[a calculation of effective masses (r2SCAN on HSE06's structure, without spin-orbit coupling)] CaSnGeO5 in C2/c: hole mass in the lightest direction = 2.00 mₑ, hole mass in the heaviest direction = 11.9 mₑ, holes' distance to the next band at their edge = 0.39 eV, electrons' least distance to the next band, among the states near their edge = 2.66 eV, holes' least distance to the next band, among the states near their edge = 0.16 eV